Simulation summary

compound  space group  case  theory  remark  formation enthalpy [eV]
Ga₈N₃P₃Sb₂  Pm  neutral Ga_{Sb} center (site 1 of 2), 32-atom supercell, referenced to the pure elements  PBEsol  -  0.38
Ga₄Pt₆Sr  P6̄m2  neutral V_{Ga} center (9-fold site), 33-atom supercell, referenced to the pure elements  r2SCAN  doubtful  1.80
Ba₂Ge₂Se₅  Pnma  neutral V_{Ba} center, μ_Ba at the Ba-rich limit  r2SCAN  -  6.53
MoW₃S₈  P6̄m2  neutral V_{S} center, 2h site at (1/3, 2/3, 0.44), S-rich conditions  r2SCAN+rVV10  -  3.10
ScCoTiSi2  C2/m  neutral Ti-on-Si antisite (3-fold site), 30-atom cell, from the pure elements  PBEsol  -  2.42
Ga₂ZnAgSc₄  R3̄m  neutral Sc_{Ga} center, 32-atom supercell, referenced to the pure elements  MACE-MPA-0 (machine-learned potential)  -  2.15
B₄PAs₂Sb  R3m  neutral V_{As} center (site 1 of 2), 32-atom supercell, referenced to the pure elements  HSE06  doubtful: it includes the strain energy of another functional's geometry  4.34
AlPd₃Sc₂  P3̄m1  neutral V_{Pd} center (next to 1 Al, 6 Pd and 7 Sc), 48-atom supercell, referenced to the pure elements  PBEsol  -  2.01
YNb2Fe2  I4/mmm  neutral N interstitial, 25-atom cell, from the pure elements  PBEsol  -  -1.69
CoFeTi₂Sb₂  P4̄m2  neutral Co_{Fe} center, 24-atom supercell, referenced to the pure elements  PET-OMat-S (machine-learned potential)  -  -0.84
WMo7  P4/mmm  neutral Mo-on-W antisite, 32-atom cell, W-rich  PBEsol  -  0.02
Mo₃WTaN₅  P3m1  neutral V_{N} center (site 3 of 5), 40-atom supercell, referenced to the pure elements  HSE06  doubtful: it includes the strain energy of another functional's geometry  1.91
Na₂CsAs  Pmmn  neutral V_{Na} center, 32-atom supercell, referenced to the pure elements  PET-OMat-S (machine-learned potential)  -  0.61
V₂O₅  Pnma  neutral v_{V} center, 4c site (0.07, 0.25, 0.11), under V-rich conditions  r2SCAN+rVV10  -  11.25
Zn₅HgS₃Se₃  Pm  neutral Hg_{S} center (next to 4 Zn), 24-atom supercell, referenced to the pure elements  r2SCAN  -  4.37
Al₅Ni₂PtCo₂  P4mm  neutral V_{Al} center (next to 8 Co), 40-atom supercell, referenced to the pure elements  PBEsol  -  3.36
AgCrY₂C  P4/mmm  neutral V_{Cr} center, 30-atom supercell, referenced to the pure elements  r2SCAN  -  2.67
GaAl3P2As2  Amm2  neutral As vacancy, 32-atom cell, from the pure elements  PET-OMat-S (machine-learned potential)  -  3.44
Sn₆GeSi₅  Pm  neutral Fᵢ center, 24-atom supercell, referenced to the pure elements  SevenNet-0 (machine-learned potential)  -  -2.21
Mg11V10O21  C2/m  neutral Mg vacancy, Mg-rich  r2SCAN  -  1.50
InRh₄Hf₃  R3̄m  neutral V_{Hf} center (8-fold site), 32-atom supercell, referenced to the pure elements  HSE06  doubtful: it includes the strain energy of another functional's geometry  2.86
LaAuAs  P3m1  neutral As-on-Au antisite, 27-atom cell, from the pure elements  vdW-DF-C09  doubtful: it includes the strain energy of another functional's geometry  0.28
Zn₂Cd₃SSe₄  Cm  neutral Znᵢ center, 30-atom supercell, referenced to the pure elements  PBEsol  -  1.98
Al₂Ga₅As₆Sb  R3m  neutral V_{Ga} center (site 5 of 5), 42-atom supercell, referenced to the pure elements  HSE06  doubtful: it includes the strain energy of another functional's geometry  4.24
Ag6SiO4(SeO4)  I41/amd  neutral Se vacancy, Se-rich  r2SCAN  -  5.32
cubic SnBaO₃  -  neutral V_{O} center, μ_O at the O-rich limit  r2SCAN  -  4.41
Sr2Bi2O7  Imma  neutral O vacancy, site 8h at 0 0.09 0.27, O-rich  r2SCAN  -  1.67
La₂CN₃Cl  Cmmm  neutral V_{Cl} center, 28-atom supercell, referenced to the pure elements  PET-OMat-S (machine-learned potential)  -  3.71
In₃Se₄  R3̄m  neutral V_{Se} center, 6c site (0, 0, 0.13), under Se-rich conditions  r2SCAN+rVV10  -  2.16
CuTe₂Se₂  P1̄  neutral Se_{Te} center, 30-atom supercell, referenced to the pure elements  PBEsol  -  0.06
SnAg₇Au₃  P3m1  neutral V_{Ag} center (next to 7 Ag, 2 Au and 2 Sn), 33-atom supercell, referenced to the pure elements  r2SCAN  -  0.42
Cd₂Mg₂S₃Te  R3m  neutral V_{Te} center, 32-atom supercell, referenced to the pure elements  r2SCAN  -  3.31